Calculations on AmCrSr₂O₆ [P2₁/c] with HSE yield a magnitude of the largest Am magnetic moment within atomic spheres of 4.08 Bohr magnetons and a magnitude of the largest Cr magnetic moment within atomic spheres of 2.40 Bohr magnetons. Calculations on WFrCl₆ [C2/c] with HSE yield a magnitude of the largest W magnetic moment within atomic spheres of 0.60 Bohr magnetons. With HSE, we obtain for AlMnLi₄O₆ [C2] a magnitude of the largest Mn magnetic moment within atomic spheres of 2.57 Bohr magnetons and a magnitude of the largest O magnetic moment within atomic spheres of 0.29 Bohr magnetons. With HSE, we obtain for CoCs₂TeO₆ [C2/m] a magnitude of the largest Co magnetic moment within atomic spheres of 1.08 Bohr magnetons. With HSE, we obtain for CuSr₂O₂F₂ [I4/mmm] a magnitude of the largest Cu magnetic moment within atomic spheres of 0.67 Bohr magnetons. Calculations on Nb₃Ba₅O₃F₂₀ [P6₃/m] with HSE yield a magnitude of the largest F magnetic moment within atomic spheres of 0.48 Bohr magnetons. With HSE, we obtain for Mg2Mn3O7 [P-1] a magnitude of the largest Mn magnetic moment within atomic spheres of 3.26 Bohr magnetons. With HSE, we obtain for TcOCl₂ [Immm] a magnitude of the largest Tc magnetic moment within atomic spheres of 0.47 Bohr magnetons. With HSE, we obtain for TiMnSb₂O₈ [Cmmm] a magnitude of the largest Mn magnetic moment within atomic spheres of 4.21 Bohr magnetons. With HSE, we obtain for FeNi₂SbO₆ [R3] a magnitude of the largest Fe magnetic moment within atomic spheres of 4.02 Bohr magnetons, a magnitude of the largest Ni magnetic moment within atomic spheres of 1.71 Bohr magnetons and a magnitude of the largest O magnetic moment within atomic spheres of 0.14 Bohr magnetons. With HSE, we obtain for CuSr₂Ge₂O₇ [P4̄2₁m] a magnitude of the largest Cu magnetic moment within atomic spheres of 0.77 Bohr magnetons. With HSE, we obtain for PdCaIO₆ [P3̄1c] a magnitude of the largest Pd magnetic moment within atomic spheres of 0.58 Bohr magnetons. With HSE, we obtain for MnRbCs₂F₆ [I4/m] a magnitude of the largest Mn magnetic moment within atomic spheres of 3.31 Bohr magnetons. Calculations on Mn₄La₃CaO₁₂ [Pm] with HSE yield a magnitude of the largest Mn magnetic moment within atomic spheres of 3.33 Bohr magnetons. In experiments on La0.75Ca0.25MnO3 (alloy), the ordered moment is 3.5 μB (for Mn, 20 K, neutron powder diffraction). With HSE, we obtain for PdAg₃Br₈ [R3̄m] a magnitude of the largest Br magnetic moment within atomic spheres of 0.18 Bohr magnetons and a magnitude of the largest Ag magnetic moment within atomic spheres of 0.14 Bohr magnetons. With HSE, we obtain for Ni₂CuGe₄O₁₂ [P1̄] a magnitude of the largest Ni magnetic moment within atomic spheres of 1.67 Bohr magnetons, a magnitude of the largest O magnetic moment within atomic spheres of 0.44 Bohr magnetons and a magnitude of the largest Cu magnetic moment within atomic spheres of 0.30 Bohr magnetons. Calculations on PmCeCl₅ [P2₁/m] with HSE (remark: 4f moments left out) yield a magnitude of the largest Ce magnetic moment within atomic spheres of 1.14 Bohr magnetons and a magnitude of the largest Pm magnetic moment within atomic spheres of 0.16 Bohr magnetons. With HSE, we obtain for MnCuAsO₆ [P3̄1c] a magnitude of the largest Mn magnetic moment within atomic spheres of 2.54 Bohr magnetons, a magnitude of the largest Cu magnetic moment within atomic spheres of 1.11 Bohr magnetons and a magnitude of the largest O magnetic moment within atomic spheres of 0.13 Bohr magnetons. Calculations on NbK₂F₆ [P4₂/mnm] with HSE yield a magnitude of the largest Nb magnetic moment within atomic spheres of 0.48 Bohr magnetons. With HSE, we obtain for VLa₂BaN₄ [Cmcm] a magnitude of the largest V magnetic moment within atomic spheres of 0.57 Bohr magnetons. With HSE, we obtain for CrK₃Rb₃Br₈ [C2/m] a magnitude of the largest Cr magnetic moment within atomic spheres of 3.62 Bohr magnetons. Calculations on KTiF4 [Pnma] with HSE yield a magnitude of the largest Ti magnetic moment within atomic spheres of 0.70 Bohr magnetons. With HSE, we obtain for AuNiAgF₆ [P3̄1c] a magnitude of the largest Ni magnetic moment within atomic spheres of 1.76 Bohr magnetons, a magnitude of the largest Au magnetic moment within atomic spheres of 1.01 Bohr magnetons and a magnitude of the largest F magnetic moment within atomic spheres of 0.17 Bohr magnetons. Calculations on Li₃Co₃P₄O₁₆ [P1] with HSE yield a magnitude of the largest Co magnetic moment within atomic spheres of 3.14 Bohr magnetons and a magnitude of the largest O magnetic moment within atomic spheres of 0.11 Bohr magnetons.